First-principles data

formula	space group	theory	remark	result
K$_2$FeBeH$_6$	P$\bar{3}$m1	DFT (r2SCAN)	-	unit cell volume 112.3 Å³; number of formula units Z 1
NaBi$_2$Sb$_3$O$_{11}$	Pn$\bar{3}$	DFT (r2SCAN)	-	volume of the unit cell (Z = 4) 864.3 Å³
KRbSn2O3	R-3m	MACE-MPA-0 (machine-learned potential)	-	unit cell volume (hexagonal axes) 514.8 Å³; number of atoms in the cell 21
Ba3Pt2Zn2As4	P-3m1	r2SCAN+rVV10	-	volume of the unit cell 273.2 Å³; number of formula units Z 1
Y$_4$STe$_5$	C2/m	DFT-PBEsol	-	volume of the conventional unit cell 621.7 Å³; number of formula units Z 2
zinc blende gallium(III) arsenide	-	GFN1-xTB (tight binding)	-	unit-cell volume 192.8 Å³; number of formula units Z 4
LiVAs	P4/nmm	DFT (r2SCAN)	-	volume of the conventional unit cell (Z = 2) 96.48 Å³
Fe$_3$Co$_2$Ni	P4/mmm	DFT-PBE	-	unit cell volume 69.05 Å³; number of formula units Z 1
Be$_3$P$_2$ (beryllium phosphide)	P6$_3$/mmc	DFT (r2SCAN)	-	cell volume 136.6 Å³; number of formula units Z 2
NaLiBa$_2$F$_6$	Fm$\bar{3}$m	DFT-PBE	-	volume of the unit cell 568.4 Å³; number of formula units Z 4
La$_2$Al$_{17}$	R$\bar{3}$m	r2SCAN+rVV10	-	cell volume V (hexagonal axes, Z = 3) 1041 Å³; volume per atom 18.27 Å³
BaCa$_2$In$_6$O$_{12}$	P$\bar{6}$	DFT (r2SCAN)	-	volume of the conventional unit cell 276.2 Å³; number of formula units Z 1
TiMo$_2$Cu	P4mm	EAM (force field)	doubtful: it relaxed to a cell whose proportions differ from the given one's by over 8%	unit cell volume (4 atoms) 61.28 Å³
InBAl$_2$Sb$_4$	I$\bar{4}$	vdW-DF2	-	unit cell volume 485.7 Å³; number of formula units Z 2; volume per atom 30.36 Å³
C$_{13}$H$_6$F$_4$O$_4$Te	P2$_1$2$_1$2$_1$	rVV10	-	cell volume V 1260 Å³; number of atoms in the cell 112
LiAlS2	P-4m2	DFT (r2SCAN)	-	cell volume 77.77 Å³; number of formula units Z 1